r2SCAN+SOC gives CsAuSe (Cmcm) an electronic band gap at the r2SCAN+SOC level of 1.97 eV.